Calculated properties

formula  space group  method  unit cell volume [Å³]  number of formula units Z
tetragonal Sr4Cu4SOSe2F4  I4mm  GGA-PBEsol  520.8  2